Simulation summary

r²SCAN+rVV10 run on Cs2Li2SnI6 [C2/m], Mössbauer signal from 119Sn nuclei finished: Sn isomer shift relative to CaSnO3 or SnO2 = 4.07 mm/s, Sn quadrupole splitting = -0.29 mm/s, EFG tensor eigenvalue Vzz for Sn = 3.42 ×10²¹ V/m², Sn-site field-gradient asymmetry parameter = 0.35
r²SCAN run on Nb3V4Sn2 [P-3m1], Mössbauer signal from 119Sn nuclei finished: Sn isomer shift relative to CaSnO3 or SnO2 = 1.34 mm/s, Sn quadrupole splitting = 0.05 mm/s, EFG tensor eigenvalue Vzz for Sn = -0.61 ×10²¹ V/m², Sn-site field-gradient asymmetry parameter = 0.00
r²SCAN+rVV10 run on CaSn2Bi2 [R-3m], Mössbauer signal from 119Sn nuclei finished: Sn isomer shift relative to CaSnO3 or SnO2 = 2.79 mm/s, Sn quadrupole splitting = 0.26 mm/s, EFG tensor eigenvalue Vzz for Sn = -3.15 ×10²¹ V/m², Sn-site field-gradient asymmetry parameter = 0.00
r²SCAN run on Mo4GaSnC2 [P-6m2], Mössbauer signal from 119Sn nuclei finished: Sn isomer shift relative to CaSnO3 or SnO2 = 1.92 mm/s, Sn quadrupole splitting = 2.15 mm/s, EFG tensor eigenvalue Vzz for Sn = -25.9 ×10²¹ V/m², Sn-site field-gradient asymmetry parameter = 0.00
r²SCAN run on Sr2Cu2Sn [Immm], Mössbauer signal from 119Sn nuclei finished: Sn isomer shift relative to CaSnO3 or SnO2 = 1.72 mm/s, Sn quadrupole splitting = -0.19 mm/s, EFG tensor eigenvalue Vzz for Sn = 2.28 ×10²¹ V/m², Sn-site field-gradient asymmetry parameter = 0.31
r²SCAN run on Zn2Ti2SnO7 [Cmcm], Mössbauer signal from 119Sn nuclei finished: Sn isomer shift relative to CaSnO3 or SnO2 = 3.59 mm/s, Sn quadrupole splitting = 1.27 mm/s, EFG tensor eigenvalue Vzz for Sn = -14.8 ×10²¹ V/m², Sn-site field-gradient asymmetry parameter = 0.41
r²SCAN run on RhSn4 [Ccce], Mössbauer signal from 119Sn nuclei finished: Sn isomer shift relative to CaSnO3 or SnO2 = 2.28 mm/s, Sn quadrupole splitting = -0.99 mm/s, EFG tensor eigenvalue Vzz for Sn = 11.0 ×10²¹ V/m², Sn-site field-gradient asymmetry parameter = 0.73
r²SCAN run on Sr2Au3In4Sn [P-4m2], Mössbauer signal from 119Sn nuclei finished: Sn isomer shift relative to CaSnO3 or SnO2 = 2.22 mm/s, Sn quadrupole splitting = 1.09 mm/s, EFG tensor eigenvalue Vzz for Sn = -13.1 ×10²¹ V/m², Sn-site field-gradient asymmetry parameter = 0.00
r²SCAN run on HfPtSn [F-43m], 119Sn Mössbauer spectrum finished: Sn isomer shift relative to CaSnO3 or SnO2 = 1.42 mm/s, Sn quadrupole splitting = 0.00 mm/s
r²SCAN run on CoNiZnSn [F-43m], 119Sn Mössbauer spectrum finished: Sn isomer shift relative to CaSnO3 or SnO2 = 1.28 mm/s, Sn quadrupole splitting = 0.00 mm/s
r²SCAN run on ZrInSn2 [P4/mmm], Mössbauer signal from 119Sn nuclei finished: Sn isomer shift relative to CaSnO3 or SnO2 = 2.17 mm/s, Sn quadrupole splitting = -0.84 mm/s, EFG tensor eigenvalue Vzz for Sn = 10.2 ×10²¹ V/m², Sn-site field-gradient asymmetry parameter = 0.00
r²SCAN run on BaNi2Sn2 [C2/m], 119Sn Mössbauer spectrum finished: Sn isomer shift relative to CaSnO3 or SnO2 = 1.93 mm/s, Sn quadrupole splitting = -1.47 mm/s, EFG tensor eigenvalue Vzz for Sn = 17.2 ×10²¹ V/m², Sn-site field-gradient asymmetry parameter = 0.42
r²SCAN run on Zr5FeSn3 [P6_3/mcm], Mössbauer signal from 119Sn nuclei finished: Sn isomer shift relative to CaSnO3 or SnO2 = 1.71 mm/s, Sn quadrupole splitting = 0.90 mm/s, EFG tensor eigenvalue Vzz for Sn = -10.1 ×10²¹ V/m², Sn-site field-gradient asymmetry parameter = 0.68
r²SCAN+rVV10 run on AgInSnSe4 [I-4], Mössbauer signal from 119Sn nuclei finished: Sn isomer shift relative to CaSnO3 or SnO2 = 1.64 mm/s, Sn quadrupole splitting = 0.17 mm/s, EFG tensor eigenvalue Vzz for Sn = -2.00 ×10²¹ V/m², Sn-site field-gradient asymmetry parameter = 0.00
r²SCAN run on AuZn2Sn [Cm], Mössbauer signal from 119Sn nuclei finished: Sn isomer shift relative to CaSnO3 or SnO2 = 2.36 mm/s, Sn quadrupole splitting = -0.97 mm/s, EFG tensor eigenvalue Vzz for Sn = 10.4 ×10²¹ V/m², Sn-site field-gradient asymmetry parameter = 0.88
r²SCAN+rVV10 run on AgAu2SnTe4 [I-42m], Mössbauer signal from 119Sn nuclei finished: Sn isomer shift relative to CaSnO3 or SnO2 = 2.14 mm/s, Sn quadrupole splitting = 0.00 mm/s, EFG tensor eigenvalue Vzz for Sn = -0.021 ×10²¹ V/m², Sn-site field-gradient asymmetry parameter = 0.00
r²SCAN run on Sr2Pd3SnAs4 [P-4m2], Mössbauer signal from 119Sn nuclei finished: Sn isomer shift relative to CaSnO3 or SnO2 = 2.42 mm/s, Sn quadrupole splitting = 0.98 mm/s, EFG tensor eigenvalue Vzz for Sn = -11.8 ×10²¹ V/m², Sn-site field-gradient asymmetry parameter = 0.00
r²SCAN run on Pd7SnSb2Te2 [I4/mmm], Mössbauer signal from 119Sn nuclei finished: Sn isomer shift relative to CaSnO3 or SnO2 = 1.63 mm/s, Sn quadrupole splitting = -0.14 mm/s, EFG tensor eigenvalue Vzz for Sn = 1.66 ×10²¹ V/m², Sn-site field-gradient asymmetry parameter = 0.00
r²SCAN run on Y2SnF8 [C2/m], Mössbauer signal from 119Sn nuclei finished: Sn isomer shift relative to CaSnO3 or SnO2 = 4.70 mm/s, Sn quadrupole splitting = -0.65 mm/s, EFG tensor eigenvalue Vzz for Sn = 7.81 ×10²¹ V/m², Sn-site field-gradient asymmetry parameter = 0.16
r²SCAN run on Ag8Al2Sn [C2/m], Mössbauer signal from 119Sn nuclei finished: Sn isomer shift relative to CaSnO3 or SnO2 = 2.05 mm/s
r²SCAN+rVV10 run on Tl2CdSnSe4 [I-42m], 119Sn Mössbauer spectrum finished: Sn isomer shift relative to CaSnO3 or SnO2 = 1.59 mm/s, Sn quadrupole splitting = 0.15 mm/s, EFG tensor eigenvalue Vzz for Sn = -1.83 ×10²¹ V/m², Sn-site field-gradient asymmetry parameter = 0.00
r²SCAN run on AgSnAsS4 [Imma], 119Sn Mössbauer spectrum finished: Sn isomer shift relative to CaSnO3 or SnO2 = 1.18 mm/s, Sn quadrupole splitting = 0.41 mm/s, EFG tensor eigenvalue Vzz for Sn = -4.83 ×10²¹ V/m², Sn-site field-gradient asymmetry parameter = 0.42
r²SCAN run on Ag2BeSnS4 [I-4], Mössbauer signal from 119Sn nuclei finished: Sn isomer shift relative to CaSnO3 or SnO2 = 1.43 mm/s, Sn quadrupole splitting = 0.11 mm/s, EFG tensor eigenvalue Vzz for Sn = -1.33 ×10²¹ V/m², Sn-site field-gradient asymmetry parameter = 0.00
r²SCAN+rVV10 run on BaSnS3 [Cmcm], Mössbauer signal from 119Sn nuclei finished: Sn isomer shift relative to CaSnO3 or SnO2 = 1.17 mm/s, Sn quadrupole splitting = -0.17 mm/s, EFG tensor eigenvalue Vzz for Sn = 1.95 ×10²¹ V/m², Sn-site field-gradient asymmetry parameter = 0.50
r²SCAN+rVV10 run on CaSnSe2 [P4/nmm], Mössbauer signal from 119Sn nuclei finished: Sn isomer shift relative to CaSnO3 or SnO2 = 3.80 mm/s, Sn quadrupole splitting = -0.55 mm/s, EFG tensor eigenvalue Vzz for Sn = 6.69 ×10²¹ V/m², Sn-site field-gradient asymmetry parameter = 0.00
r²SCAN run on Mg7Au2Sn [I4/mmm], 119Sn Mössbauer spectrum finished: Sn isomer shift relative to CaSnO3 or SnO2 = 1.96 mm/s, Sn quadrupole splitting = 0.19 mm/s, EFG tensor eigenvalue Vzz for Sn = -2.23 ×10²¹ V/m², Sn-site field-gradient asymmetry parameter = 0.00
r²SCAN run on ordered LaAuSn0.5Si0.5 [P3m1], Mössbauer signal from 119Sn nuclei finished: Sn isomer shift relative to CaSnO3 or SnO2 = 1.71 mm/s, Sn quadrupole splitting = 0.22 mm/s, EFG tensor eigenvalue Vzz for Sn = -2.62 ×10²¹ V/m², Sn-site field-gradient asymmetry parameter = 0.00
r²SCAN run on Na2NpSnS4 [P2/m], Mössbauer signal from 119Sn nuclei finished: Sn isomer shift relative to CaSnO3 or SnO2 = 3.90 mm/s, Sn quadrupole splitting = -0.12 mm/s, EFG tensor eigenvalue Vzz for Sn = 1.34 ×10²¹ V/m², Sn-site field-gradient asymmetry parameter = 0.59
r²SCAN+rVV10 run on LaSnSb3 [Pbcm], 119Sn Mössbauer spectrum finished: Sn isomer shift relative to CaSnO3 or SnO2 = 3.18 mm/s, Sn quadrupole splitting = 0.57 mm/s, EFG tensor eigenvalue Vzz for Sn = -6.38 ×10²¹ V/m², Sn-site field-gradient asymmetry parameter = 0.72
r²SCAN run on FeSn2 [I4/mcm], 119Sn Mössbauer spectrum finished: Sn isomer shift relative to CaSnO3 or SnO2 = 2.14 mm/s, Sn quadrupole splitting = 0.92 mm/s, EFG tensor eigenvalue Vzz for Sn = -10.8 ×10²¹ V/m², Sn-site field-gradient asymmetry parameter = 0.37
r²SCAN run on ordered Ta2.5Nb0.5Sn [P-4m2], Mössbauer signal from 119Sn nuclei finished: Sn isomer shift relative to CaSnO3 or SnO2 = 1.27 mm/s, Sn quadrupole splitting = 0.09 mm/s, EFG tensor eigenvalue Vzz for Sn = -1.04 ×10²¹ V/m², Sn-site field-gradient asymmetry parameter = 0.09
r²SCAN+rVV10 run on Na2CdSnSe2S2 [C2], Mössbauer signal from 119Sn nuclei finished: Sn isomer shift relative to CaSnO3 or SnO2 = 1.43 mm/s, Sn quadrupole splitting = -0.59 mm/s, EFG tensor eigenvalue Vzz for Sn = 6.90 ×10²¹ V/m², Sn-site field-gradient asymmetry parameter = 0.38